Computed values

monoclinic C₂H₂F₃KO₄S [P2₁/c] by r2SCAN+rVV10 → per-atom electron population of the occupied O(2p) states 4.8, oxygen 2p band centre (filled states only, valence band top at zero) -2.65 eV, per-atom electron population of the occupied S(3p) states 1.3, sulfur 3p band centre (filled states only, valence band top at zero) -5.71 eV, per-atom electron population of the occupied F(2p) states 5.3, fluorine 2p band centre (filled states only, valence band top at zero) -5.07 eV
cubic Ba₂FeRuO₆ [Fm3̄m] by r2SCAN+U → per-atom electron population of the occupied Ba(5p) states 5.9, barium 5p band centre (filled states only, valence band top at zero) -10.62 eV, per-atom electron population of the occupied Fe(3d) states 5.7, iron 3d band centre (filled states only, valence band top at zero) -6.12 eV, per-atom electron population of the occupied Ru(4d) states 5.6, ruthenium 4d band centre (filled states only, valence band top at zero) -4.06 eV
orthorhombic Ca₇GeN₆ [Pbcn] by r2SCAN → per-atom electron population of the occupied Ge(4s) states 1.0, germanium 4s band centre (filled states only, valence band top at zero) -10.20 eV, per-atom electron population of the occupied Ge(4p) states 1.2, germanium 4p band centre (filled states only, valence band top at zero) -3.28 eV, per-atom electron population of the occupied N(2p) states 4.7, nitrogen 2p band centre (filled states only, valence band top at zero) -1.21 eV
orthorhombic ZrFe₆Ga₆ [Immm] by r2SCAN → per-atom electron population of the occupied Zr(4d) states 3.2, centre of gravity of the occupied Zr 4d states with respect to the Fermi energy -2.39 eV, per-atom electron population of the occupied Fe(3d) states 6.7, centre of gravity of the occupied Fe 3d states with respect to the Fermi energy -2.58 eV, per-atom electron population of the occupied Ga(4s) states 1.2, centre of gravity of the occupied Ga 4s states with respect to the Fermi energy -6.77 eV
monoclinic Th(SO₄)(TeO₃) [P2₁/c] by r2SCAN → per-atom electron population of the occupied Te(5p) states 1.9, tellurium 5p band centre (filled states only, valence band top at zero) -3.55 eV, per-atom electron population of the occupied S(3p) states 1.2, sulfur 3p band centre (filled states only, valence band top at zero) -6.15 eV, per-atom electron population of the occupied O(2p) states 4.8, oxygen 2p band centre (filled states only, valence band top at zero) -2.39 eV
Nb2VS6 [C2/m] by r2SCAN+rVV10 → per-atom electron population of the occupied Nb(4d) states 3.9, per-atom electron population of the occupied V(3d) states 3.8, centre of gravity of the occupied V 3d states with respect to the Fermi energy -2.12 eV, per-atom electron population of the occupied S(3p) states 4.4, centre of gravity of the occupied S 3p states with respect to the Fermi energy -3.37 eV
orthorhombic Ca₃CoN₃ [Cmcm] by r2SCAN → per-atom electron population of the occupied Co(3d) states 7.3, cobalt 3d band centre (filled states only, valence band top at zero) -3.06 eV, per-atom electron population of the occupied N(2p) states 4.6, nitrogen 2p band centre (filled states only, valence band top at zero) -2.89 eV
ScPt2Si2 [P4/nmm] by r2SCAN → per-atom electron population of the occupied Sc(3d) states 1.9, centre of gravity of the occupied Sc 3d states with respect to the Fermi energy -2.22 eV, per-atom electron population of the occupied Pt(5d) states 8.9, centre of gravity of the occupied Pt 5d states with respect to the Fermi energy -4.84 eV, per-atom electron population of the occupied Si(3p) states 3.0, centre of gravity of the occupied Si 3p states with respect to the Fermi energy -4.57 eV